Q: What does DFT-PBEsol give for BaCaZr2O6 (barium calcium zirconium oxide) in P4/mmm, tetragonal?
A: The cell volume V is 142.0 Å³ and the number of formula units Z is 1.

Task: estimate the DFT (r2SCAN) result for intermetallic TiV2 in Fd-3m, cubic.
Answer: cell volume V 356.9 Å³ and number of formula units Z 8

Task: estimate the r²SCAN+rVV10 result for RbSm2CuS4 (rubidium samarium copper sulfide) in Cmcm, orthorhombic.
Answer: cell volume V (Z = 4) 771.5 Å³

Task: estimate the PET-OMat-S (machine-learned potential) result for ScV2B6 (scandium vanadium boride) in P6_3/mmc, hexagonal.
Answer: cell volume V 152.7 Å³, number of formula units Z 2 and volume per atom 8.481 Å³